First-principles data

According to r²SCAN+rVV10, lanarkite (Pb<sub>2</sub>O<sub>5</sub>S) has a cell volume V (32 atoms) of 488.3 Å³.
At the SCAN+rVV10 level, GaAl3As2Sb2 [P-4m2] shows a volume of the unit cell of 205.1 Å³ and a number of atoms in the cell of 8.